Calculations on TiSnS4 [P2221] (2 + 2 superlattice) with r2SCAN meta-GGA yield an electron band mass of 0.90 m₀.

With r2SCAN+U+rVV10, we obtain for CsCrI₃ [Pbcn] an electron band mass of 4.90 m₀.

With r2SCAN+U, we obtain for Cs₂RbCrOF₅ [Fmm2] an electron band mass of 7.30 m₀.

With r2SCAN+rVV10, we obtain for GdTa6Cl18 [R-3] an electron band mass of 24.00 m₀.

With r2SCAN+U, we obtain for SrBe₂MnF₈ [C2/m] an electron band mass of 0.61 m₀.

With r2SCAN meta-GGA, we obtain for MgAlH₅ [C222₁] an electron band mass of 0.48 m₀.

Calculations on ScGaAl₂N₄ [Cm] with r2SCAN meta-GGA yield an electron band mass of 0.30 m₀.

With r2SCAN meta-GGA, we obtain for TlSnHF₆ [P1] an electron band mass of 0.86 m₀.

With WC, we obtain for Hg₂Mg₃S₄Se [R3m] (remark: doubtful: the differences between the cells may be largely numerical noise or rounding) an electron band mass of 0.11 m₀.

Calculations on KLi₂IrH₆ [P3̄m1] with DFT-LDA yield an electron band mass of 0.53 m₀.

With r2SCAN meta-GGA, we obtain for HgZnSe₂ [I4̄2d] an electron band mass of 0.05 m₀.

Calculations on C3H3IO2 [Cmce] (at 1 GPa) with vdW-DF-cx yield an electron band mass of 1.95 m₀.

Calculations on PbSc₂S₄ [R3̄m] with DFT-LDA yield an electron band mass of 2.00 m₀.

With r2SCAN meta-GGA, we obtain for K₂ZnSnF₆ [R3̄] an electron band mass of 0.94 m₀.

With r2SCAN+U, we obtain for Ba₃MgW₂O₉ [C2] an electron band mass of 1.50 m₀.

Calculations on RbLiPbO₂ [C2/m] with r2SCAN+rVV10 yield an electron band mass of 1.10 m₀.

Calculations on Mg₂CoBr₆ [P3̄1m] with r2SCAN+U+rVV10 yield an electron band mass of 16.00 m₀.

With r2SCAN meta-GGA, we obtain for Li₂CrInO₄ [C2/m] an electron band mass of 0.55 m₀.

Calculations on Cs₃CePu₂Te₆ [C2/m] with r2SCAN+rVV10 yield an electron band mass of 20.00 m₀.

With r2SCAN meta-GGA, we obtain for AgHgPS3 [Cc] an electron band mass of 0.55 m₀.

Calculations on Na₃AuTe₂ [R3̄c] with r2SCAN+rVV10 yield an electron band mass of 0.31 m₀.

Calculations on wurtzite GaP (external pressure of 4 GPa) with SCAN+rVV10 (remark: doubtful) yield an electron band mass of 0.31 m₀. Measurements on GaP (F-43m) at ambient pressure find an electron mass of 0.35 m_e (298 K).

Calculations on Ag₂HfSO₆ [Fm3̄m] with HSE06 hybrid DFT yield an electron band mass of 0.34 m₀.

Calculations on NaLiS₂ [P6̄m2] with r2SCAN meta-GGA yield an electron band mass of 0.31 m₀.

With r2SCAN+rVV10, we obtain for C12H24N2O2 [P21/c] an electron band mass of 2.10 m₀.

Calculations on Tl₂MnHf₂Se₆ [C2/m] with r2SCAN+rVV10 yield an electron band mass of 0.83 m₀.

Calculations on HgAlSBr [P3m1] with r2SCAN+D3(BJ) yield an electron band mass of 0.33 m₀.

Calculations on In₂Si₂TeS₅ [Cm] with HSE06+D3(BJ) yield an electron band mass of 0.20 m₀.

With DFT (PBEsol), we obtain for K₂GaH₅ [P4/mmm] an electron band mass of 0.40 m₀.

With DFT-LDA, we obtain for ScBr₂I [C2/m] an electron band mass of 0.96 m₀.

With vdW-DF, we obtain for K₃BAsP [Cc] an electron band mass of 0.53 m₀.

Calculations on Ba₃CaLa₂Cu₆O₁₃ [Cm] with r2SCAN meta-GGA yield an electron band mass of 1.20 m₀.